Q: What does DFT-r2SCAN give for La$_2$Rh$_2$GeSi (space group P4mm)?
A: The average QTAIM atomic volume of La is 25.7 Å³, the average QTAIM atomic volume of Rh is 18.2 Å³, the average QTAIM atomic volume of Ge is 22.2 Å³ and the average QTAIM atomic volume of Si is 20.2 Å³.

Task: estimate the rev-vdW-DF2 result for a sheet of Sb$_2$S$_2$Te (2L, parallel, top-layer S over bottom-layer Sb).
Answer: calculated E$_g$ 0.9 eV

Task: estimate the DFT-r2SCAN result for FeCo$_5$ (space group P$\bar{3}$m1).
Answer: maximum atomic magnetic moment μ$_{max}$ 2.97 Bohr magnetons, spontaneous magnetization 2.17 T, abs(P(E$_F$)) 65 % and magnetic energy difference ΔE = E$_{other}$ − E$_{FM}$ (lowest-energy other order) 189 meV per magnetic atom

Task: estimate the r2SCAN+rVV10 with HSE06 band edges result for Li incorporated on the Mg sublattice (Li$_\text{Mg}$) in ordered Mg$_{0.25}$Cd$_{0.75}$Se (space group P$\bar{4}$3m) (remark: further charges may be stable).
Answer: E$_{ZPL}$ (electron capture, initial charge 0) 1.66 eV, Franck-Condon shift d$_{FC}$ for capture of an electron by a center of charge 0 0.55 eV, mean phonon energy ħω for electron capture at q = 0 20 meV, lower-bound Huang-Rhys factor for capture of an electron by the defect with charge 0 27.1, classical energy barrier to non-radiative electron capture by the defect in charge state 0 0.56 eV and PL band maximum ħω_max for radiative capture of a CBM electron in charge state 0 1.11 eV

Q: What does r2SCAN+rVV10 give for La$_4$NiTe$_3$ (space group Cmmm)?
A: The plasma frequency ω$_p$ is 2.28 eV, the RMS Fermi velocity is 3.02 ×10⁵ m/s, the ρλ is 31.2 ×10⁻¹⁶ Ω m², the lowest free-carrier plasma energy is 1.46 eV, the largest principal plasma frequency is 2.63 eV and the ρ$_{0λ}$ along the best axis is 24.3 ×10⁻¹⁶ Ω m².

Task: estimate the r2SCAN+rVV10 with HSE06 band edges result for P3121 GeO2(10-10) on Pnnm FeP2(001).
Answer: E$_v$(GeO$_2$) - E$_v$(FeP$_2$) -2.41 eV and E$_c$(GeO$_2$) - E$_c$(FeP$_2$) 1.40 eV

Q: What does BEEF-vdW give for AuGeSb (space group P213)?
A: The cell volume per atom is 24 Å³/atom.

Task: estimate the DFT-r2SCAN result for Ti$_4$ZnAlC$_2$ (space group P$\bar{6}$m2).
Answer: formation energy per atom -0.7 eV per atom

Q: What does MACE-MPA-0 (machine-learned potential) give for Na$_2$GaI$_3$ (space group C2/c)?
A: The formation energy per atom is -1.1 eV per atom.

Q: What does DFT-PBEsol give for Ca$_2$ZnNAs (space group P2$_1$/m) (remark: doubtful)?
A: The mean high-frequency relative permittivity is 9.123, the average lattice thermal conductivity at 300 K is 3.636 W/(m·K), the average lattice thermal conductivity of the isotopically pure crystal at 300 K is 3.671 W/(m·K) and the directionally averaged long-wavelength refractive index is 3.021.

Q: What does r2SCAN shifted to the HSE06 gap give for BaP$_8$ (space group P$\bar{1}$)?
A: The calculated blueshift of the absorption onset from the bandgap is 0.41 eV, the direct optical absorption onset E$_{onset}$ at 10 μm⁻¹ is 2.26 eV, the α at 589 nm (direct transitions only) is 4.9 per μm and the η$_{max}$ of an ideal 0.5 μm thick solar cell (direct transitions only) is 19.0 %.

Task: estimate the DFT-r2SCAN result for Ni$_7$GaAs$_2$Te$_2$ (space group I4/mmm).
Answer: number of electrons in occupied 5p states per Te atom 4.2 and mean energy of the filled tellurium 5p states measured from the Fermi level -4.08 eV

Task: estimate the WC result for PtCd (space group P4/nmm) (remark: doubtful).
Answer: average v$_F$ 6.686 10⁵ m/s

Task: estimate the r2SCAN with HSE06 band edges result for Bi incorporated on the Pb sublattice (Bi$_\text{Pb}$) in Pb$_3$GeO$_5$ (space group P2$_1$) (at (0.48, 0.25, 0.05) on Wyckoff site 2a, growth optimized to form this defect).
Answer: formation energy with the Fermi level at midgap -0.07 eV

Q: What does DFT-HSE06 give for a VP$_2$O$_7$(010) slab (space group Fdd2) (terminated by O over P, from the bulk band edges)?
A: The surface ionisation energy is 9.3 eV.

Q: What does DFT-PBEsol give for V$_2$AgO$_6$ (space group P$\bar{1}$)?
A: The formation energy per atom is -1.9 eV per atom.

Task: estimate the r2SCAN+D4 result for As$_2$Te (space group P$\bar{3}$m1).
Answer: cell volume per atom 25 Å³/atom

Q: What does r2SCAN, for the best-conducting or the mean polarisation give for AlCrZr$_{12}$N$_{16}$ (space group P4/mmm)?
A: The energy of the lowest-lying plasmon mode for the most conducting or the mean polarization is 1.93 eV.

Q: What does DFT-PBEsol give for CaNaAuGeS$_4$ (space group C2) (-4.5% isotropic strain within the (010) plane) (remark: doubtful: two programs disagree under PBEsol)?
A: The E$_{strained}$ − E$_{unstrained}$ is 25.27 meV/atom.

Q: What does r2SCAN+U give for Zn$_2$GaV$_3$O$_8$ (space group R$\bar{3}$)?
A: The ⟨μ$_{spin}$(V)⟩ including induced moments is 2 Bohr magnetons.

Task: estimate the r2SCAN+SOC result for holes in La$_4$O$_4$Se$_3$ (space group Amm2).
Answer: (PF/τ)_max (300 K) 55 ×10¹⁰ W/(m K² s), (PF/τ)_max (600 K) 79 ×10¹⁰ W/(m K² s) and (PF/τ)_max (900 K) 90 ×10¹⁰ W/(m K² s)

Task: estimate the PET-OMat-S (machine-learned potential) result for PtCu$_3$Al$_6$ (space group P3m1).
Answer: Voigt–Reuss–Hill shear modulus 51.82 GPa, polycrystalline Young's modulus (Hill) 134.3 GPa, stiffness matrix element C11 177.2 GPa, stiffness matrix element C12 83.57 GPa, stiffness matrix element C13 56.08 GPa and stiffness matrix element C33 241.8 GPa

Task: estimate the DFT-r2SCAN result for BaSrRu$_2$Ge$_2$ (space group P4mm).
Answer: plasma frequency ω$_p$ 1.37 eV, RMS Fermi velocity 2.17 ×10⁵ m/s, ρλ 59.8 ×10⁻¹⁶ Ω m², lowest free-carrier plasma energy 1.30 eV, largest principal plasma frequency 1.50 eV and ρ$_{0λ}$ along the best axis 50.7 ×10⁻¹⁶ Ω m²

Task: estimate the r2SCAN+rVV10 result for Pb$_4$La$_2$O$_7$ (space group P$\bar{1}$).
Answer: density of states effective mass of holes 2.8 m_0, effective density of states at the valence band edge at 300 K 1.2e+20 cm^-3 and energy separation ΔE to the next valence band 0.08 eV

Task: estimate the PET-OMAD-S (machine-learned potential) result for Ga$_6$P$_5$As (space group C2).
Answer: Debye temperature from elastic constants 382.4 K

Q: What does r2SCAN+SOC give for electrons in AgCuZnSnTe$_4$ (space group I$\bar{4}$) (remark: The undoped crystal's own electrons and holes change the coefficient by 10 μV/K or more up to 10¹⁹ per cm³ at 300 K, up to 10²⁰ at 600 K and up to 10²⁰ at 900 K, and the second set's often at heavier doping and lower temperature too. Those values hang on the overlap, and on giving electrons and holes the same relaxation time. r2SCAN can close a real gap. HSE06 gives these bands a gap of 0.24 eV)?
A: The thermopower at 600 K for a doping level of 1e+18 cm⁻³ is -26 uV/K, the thermopower at 600 K for a doping level of 1e+19 cm⁻³ is -34 uV/K, the thermopower at 600 K for a doping level of 1e+20 cm⁻³ is -77 uV/K and the thermopower at 600 K for a doping level of 1e+21 cm⁻³ is -48 uV/K.

Q: What does HSE06+BSE give for ferroelectric orthorhombic HfO$_2$ (shear strain of +3.6% between the [100] and [010] directions)?
A: The E$_B$ of the lowest-lying direct exciton is 0.587 eV, the energy of the lowest optically active exciton is 5.657 eV and the BSE refractive index at 589 nm is 2.255.
Measurements on unstrained HfO2 (phase not stated) find a refractive index of 1.95 (infrared).

Q: What does DFT-r2SCAN give for a self-trapped hole in Al2(CN2)3 (space group R-3c)?
A: The polaron stabilization energy is 0.24 eV, the energy level above the valence band maximum is 1.01 eV and the structural distortion energy ΔE$_{dist}$ is 0.77 eV.

Q: What does MN12-SX give for Pb$_4$SSe$_2$Te (space group Fmmm)?
A: The median optical excitation energy is 3.228 eV.

Task: estimate the DFT-r2SCAN result for Hf$_4$FeAl (space group P4/mcc).
Answer: spectral width of the indefinite-permittivity range 0.00 eV and interband ε$_2$ averaged over 800–2500 nm 39

Task: estimate the r2SCAN+U result for NH$_5$FeP$_3$O$_{10}$ (space group C2/c).
Answer: electron density-of-states effective mass 30 m_0, electron effective density of states (Nc) at 300 K 4.2e+21 cm^-3, energy separation to the next conduction band of the same spin 0.01 eV, effective hole mass 6.5 m_0, density of states effective mass of holes 7.3 m_0 and effective density of states at the valence band edge at 300 K 4.9e+20 cm^-3

Task: estimate the DFT-r2SCAN result for Hf$_2$MnIr (space group P4/mmm).
Answer: cell volume per atom 16 Å³/atom